First-principles data

Task: estimate the r2SCAN+rVV10 result for the rubidium mercury cadmium telluride Rb2HgCd2Te4 in Ibam, no. 72.
Answer: total magnetic moment per atom 0.0 μB/atom